Pt₂CoMn₅ (space group #139); DFT-PBEsol (remark: doubtful); unit cell volume: 190.5 Å³; number of atoms in the cell: 16
ReSc₃C₄ (space group #71); DFT (r2SCAN); unit cell volume: 185.9 Å³; number of atoms in the cell: 16; volume per atom: 11.62 Å³
Cu₈PbSi₃Se₁₂ (space group #1); r2SCANh; cell volume: 517.2 Å³; number of atoms in the cell: 24; volume per atom: 21.55 Å³
TaBiPb₂O₆ (space group #87); SevenNet-l3i5 (machine-learned potential); conventional cell volume (Z = 2): 307.9 Å³
Ga₅ScN₆ (space group #8); MACE-MPA-0 (machine-learned potential); unit cell volume: 289.8 Å³; number of formula units Z: 2
Co2NiSn2S2 (space group C2/m); DFT-PBEsol; volume of the unit cell (Z = 2): 212.6 Å³
GaYO₃ (space group #167); HISS; unit cell volume (hexagonal axes, Z = 6): 323.4 Å³
ZnCu₃Sr₂ (space group #69); DFT (r2SCAN); cell volume V (Z = 8): 1098 Å³
epsilon-TaN (space group #189); DFT-PBE; volume of the conventional unit cell (6 atoms): 69.12 Å³; volume per atom: 11.52 Å³
Pb₃Mg₂Se₄Te (space group #44); DFT (r2SCAN); unit cell volume: 704.5 Å³; number of atoms in the cell: 20
PbCaF4 (space group P4/mmm); SCAN+rVV10; unit cell volume (6 atoms): 90.65 Å³
V₂Ta₂BaO₁₁ (space group #166); r2SCAN+U; unit-cell volume (hexagonal axes): 755.0 Å³; number of formula units Z: 3